First-principles data

Q: What does r2SCAN meta-GGA give for the Sc-Mg-Ir-Ga compound ScMgIr₂Ga₂ (P3̄m1)?
A: The energy above hull is 65 meV/atom, the cohesive energy is 4.96 eV/atom, the states at Fermi level is 0.22 per eV per atom, the unenhanced Sommerfeld coefficient is 3.18 mJ/(mol K²), the density is 10.41 g/cm³ and the formation energy with spin-orbit coupling is -0.662 eV/atom.

Q: What does r2SCAN meta-GGA give for the Hf-Zr-Ni compound HfZr₂Ni (Cmcm)?
A: The energy above hull is 21 meV/atom, the cohesive energy is 5.83 eV/atom, the states at Fermi level is 1.09 per eV per atom, the unenhanced Sommerfeld coefficient is 10.32 mJ/(mol K²), the density is 8.88 g/cm³ and the formation energy with spin-orbit coupling is -0.233 eV/atom.

Task: estimate the r2SCAN meta-GGA result for YOF (Pnma).
Answer: isochoric heat capacity (50 K) 8.4 J/(mol K), isochoric heat capacity (100 K) 26.7 J/(mol K), isochoric heat capacity (200 K) 51.3 J/(mol K), isochoric heat capacity (298 K) 61.8 J/(mol K), isochoric heat capacity (600 K) 71.1 J/(mol K) and isochoric heat capacity (1000 K) 73.5 J/(mol K)

Task: estimate the r2SCAN meta-GGA result for the Hf-Zr-Fe compound Hf₂ZrFe (Cmcm).
Answer: energy above hull 92 meV/atom, cohesive energy 5.79 eV/atom, states at Fermi level 0.94 per eV per atom, unenhanced Sommerfeld coefficient 8.88 mJ/(mol K²), density 10.64 g/cm³ and formation energy with spin-orbit coupling -0.023 eV/atom